B1 Ga2 Pt6 (space group Fm-3m)
functional: DFT (r2SCAN)
absorption of a small sphere in water (400 to 700 nm): 11 μm²/μm³
absorption of a small sphere in water (700 to 1350 nm): 2.0 μm²/μm³

Mg2 O4 Pd1 (space group Cmmm), wavelength: 193
functional: HSE06 with independent particles, at long wavelengths
long-wave refractive index by independent particles on HSE06's bands: 2.16
long-wave birefringence by independent particles on HSE06's bands: 0.205

Ga2SSe2 (space group Imm2), +2% biaxial strain in the (001) plane, other dimensions held
functional: M06
theoretical smallest direct gap: 2.938 eV

Ba1 Ce1 Cr1 N4 (space group P21/m)
functional: DFT (r2SCAN)
theoretical least direct gap: 1.44 eV

Ge3 Pt1 Y2 (space group Fmmm)
functional: DFT (r2SCAN)
unscreened plasma energy of free electrons: 3.36 eV
least unscreened plasma energy over polarisations: 2.89 eV
lowest plasmon: 14.47 eV
sunlight absorbed by an opaque piece: 50 %
daylight through a 10 nm film: 22 %
width of hyperbolic range: 0.00 eV

Ca4AuAl (space group P21/m)
functional: DFT (r2SCAN)
volume: 30 Å³ per atom

In2 Se6 Zn3 (space group R3), at T = 600 K
functional: r²SCAN+rVV10
lattice thermal conductivity within one 100 nm grain (a): 1.3 W/(m K)
lattice thermal conductivity within one 100 nm grain (b): 1.3 W/(m K)
lattice thermal conductivity within one 100 nm grain (c): 1.3 W/(m K)

KSrMnBr5 (space group C2/c)
functional: r²SCAN+U+rVV10
net moment: 0.6 μB per atom